DD-RSH-CAM predicts that an aluminum-on-zinc antisite in defect chalcopyrite zinc aluminum selenide has a charge-state transition level (+1/−1) referenced to the VBM of 3.50 eV and a charge-state transition level (+1/−1) under the CBM of 0.41 eV.
DD-RSH-CAM predicts that N vacancy in orthorhombic ZnGeN2 [Pna21] (site 4a at 0.1 0.14 0.39) (remark: further charges may be stable) has a charge-state transition level (+3/+1) referenced to the VBM of 0.70 eV, a charge-state transition level (+3/+1) under the CBM of 3.05 eV, a charge-state transition level (+1/0) referenced to the VBM of 3.15 eV, a charge-state transition level (+1/0) under the CBM of 0.61 eV, a charge-state transition level (0/−1) referenced to the VBM of 3.57 eV and a charge-state transition level (0/−1) under the CBM of 0.19 eV.
r²SCAN+rVV10 with HSE06 band edges predicts that hydrogen in an interstitial position in CuP2Se [Pbca] has a charge-state transition level (+1/−1) referenced to the VBM of 0.71 eV and a charge-state transition level (+1/−1) under the CBM of 0.75 eV.
r²SCAN+rVV10 with HSE06 band edges gives the selenium vacancy in ordered SrSe0.75S0.25 [P4/mmm] (site 1c at 0.5 0.5 0) (remark: further charges may be stable) a charge-state transition level (+2/+1) referenced to the VBM of 1.32 eV, a charge-state transition level (+2/+1) under the CBM of 1.78 eV, a charge-state transition level (+1/0) referenced to the VBM of 2.60 eV and a charge-state transition level (+1/0) under the CBM of 0.51 eV.
hybrid DFT (HSE06) gives a sulfur-on-molybdenum antisite in ordered W0.5Mo0.5S2 [Cmm2] a charge-state transition level (0/−1) referenced to the VBM of 0.78 eV, a charge-state transition level (0/−1) under the CBM of 0.75 eV, a charge-state transition level (−1/−2) referenced to the VBM of 1.35 eV and a charge-state transition level (−1/−2) under the CBM of 0.18 eV.
hybrid DFT (HSE06) gives an oxygen atom occupying a phosphorus lattice site in chalcopyrite-type zinc tin phosphide a charge-state transition level (+1/−1) referenced to the VBM of 1.02 eV and a charge-state transition level (+1/−1) under the CBM of 0.65 eV.
r²SCAN with HSE06 band edges predicts that a silicon atom occupying a boron lattice site in Bi3(TeO6)(BO3) [P6_3] has a charge-state transition level (+1/−1) referenced to the VBM of 2.82 eV and a charge-state transition level (+1/−1) under the CBM of 1.21 eV.
r²SCAN with HSE06 band edges gives Li on Zn's site in Zn2GeSiN4 [P21] (site 2a at 0.08 0 0.37) (remark: further charges may be stable) a charge-state transition level (0/−1) referenced to the VBM of 0.74 eV and a charge-state transition level (0/−1) under the CBM of 3.42 eV.
hybrid DFT (HSE06) gives a silicon atom occupying a gallium lattice site adjacent to a nitrogen atom occupying an oxygen lattice site in beta-gallium(III) oxide [C2/m] (remark: N_O–Si_Ga(+5) is lower with its parts further apart; N_O–Si_Ga(+5) has rearranged away from the named sites; the host may rearrange around N_O–Si_Ga(+5); N_O–Si_Ga(+5) may not be converged) a charge-state transition level (+5/+2) referenced to the VBM of 0.77 eV and a charge-state transition level (+5/+2) under the CBM of 3.42 eV.
r²SCAN+rVV10 with HSE06 band edges gives Li on Sr's site in SrBiS2F [P4/nmm] (remark: further charges may be stable; By its imaginary polar vibration the perfect crystal would distort at 0 K, and these numbers are for the undistorted form) a charge-state transition level (0/−1) referenced to the VBM of 0.09 eV and a charge-state transition level (0/−1) under the CBM of 1.13 eV.
r²SCAN with HSE06 band edges predicts that the strontium vacancy in strontium tungsten nitride (Sr3WN4) [Pmn2_1] (site 2a at 0 0.14 0) has a charge-state transition level (−1/−2) referenced to the VBM of 1.12 eV and a charge-state transition level (−1/−2) under the CBM of 2.01 eV.
PBE0 gives a lutetium atom occupying a hafnium lattice site adjacent to a calcium atom occupying a hafnium lattice site in monoclinic hafnia [P2_1/c] (remark: the host may rearrange around Ca_Hf–Lu_Hf(+2); the host may rearrange around Ca_Hf–Lu_Hf(+1)) a charge-state transition level (+2/+1) referenced to the VBM of 0.63 eV.
hybrid DFT (HSE06) gives the oxygen vacancy in stillwellite-type LaSiBO5 [P3_1] (site 3a at -0.05 0.95 0.45) (remark: further charges may be stable) a charge-state transition level (+2/0) referenced to the VBM of 3.93 eV and a charge-state transition level (+2/0) under the CBM of 3.25 eV.
r²SCAN+rVV10 with HSE06 band edges gives the sulfur vacancy in CuSbS3 [R-3] a charge-state transition level (+2/+1) referenced to the VBM of 0.45 eV, a charge-state transition level (+2/+1) under the CBM of 0.42 eV, a charge-state transition level (+1/0) referenced to the VBM of 0.54 eV and a charge-state transition level (+1/0) under the CBM of 0.33 eV.